| Compound | Space group | Method | Remark | Result |
|---|---|---|---|---|
| Pb4HgS5 | I4 | r²SCAN | - | volume of the unit cell 515.2 Å³; number of atoms in the cell 20; volume per atom 25.76 Å³ |
| MgMnSi | P4/nmm, no. 129 | rVV10 | not the ground state | volume of the unit cell 93.38 Å³; number of atoms in the cell 6; volume per atom 15.56 Å³ |
| Li₂Ca₃LaNi₂N₄ | P4̄, no. 81 | r²SCAN | - | volume of the unit cell 186.1 Å³; number of atoms in the cell 12 |
| Mg₂Cd₂Zn₂Te₅S | C2, no. 5 | r²SCAN | - | volume of the unit cell 732.0 Å³; number of atoms in the cell 24 |
| WPdSi | Pnma, no. 62 | r²SCAN | doubtful: it relaxed to a cell whose proportions differ from the given one's by over 8% | volume of the unit cell (12 atoms) 173.5 Å³ |
| Y₃SbBi₂ | P3̄m1, no. 164 | LDA | - | volume of the unit cell (6 atoms) 172.4 Å³ |
| Hf₂Nb₄SnC₂P₃ | P6̄m2, no. 187 | r²SCAN | - | volume of the unit cell (12 atoms) 187.6 Å³ |
| ZrCO₄ | I4₁/amd, no. 141 | LDA | - | volume of the unit cell (24 atoms) 218.4 Å³; volume per atom 9.101 Å³ |
| SrPbHfRuO₆ | Pmmm, no. 47 | MACE-MPA-0 (machine-learned potential) | - | volume of the unit cell (10 atoms) 135.1 Å³ |
| MgCdGe₂As₄ | I4̄, no. 82 | PBEsol | - | volume of the unit cell (16 atoms) 396.8 Å³ |
| sodium metaphosphate | P1̄, no. 2 | r²SCAN | - | volume of the unit cell 377.4 Å³; number of atoms in the cell 30 |
| Ti₄TaW₃C₄ | Cm, no. 8 | PET-MAD-S 1.6 (machine-learned potential) | - | volume of the unit cell (Z = 2) 305.0 Å³ |
| Sc5InN6 | P-3m1 | MACE-MPA-0 (machine-learned potential) | - | volume of the unit cell 141.1 Å³; number of formula units Z 1 |
| BaPdBi2O6 | R3 | BEEF-vdW | - | volume of the unit cell (hexagonal axes) 515.4 Å³; number of formula units Z 3 |
| AlBN2 | P3m1 | LDA | - | volume of the unit cell (Z = 1) 31.87 Å³ |
| BN | Fmm2 | LDA | - | volume of the unit cell 68.20 Å³; number of atoms in the cell 8 |